First-principles data

Q: What does DFT-r2SCAN give for orthorhombic Ba3Pd3Au2 (Cmcm)?
A: The states at Fermi level with spin-orbit coupling is 0.44 per eV per atom.

Q: What does MACE-MPA-0 (machine-learned potential) give for tetragonal Ba2PtCuN (P4/mmm)?
A: The shear modulus (Hill average) is 20.70 GPa, the Young's modulus (Hill average) is 53.85 GPa, the elastic constant C11 is 74.43 GPa, the elastic constant C12 is 14.81 GPa, the elastic constant C13 is 23.97 GPa and the elastic constant C33 is 159.2 GPa.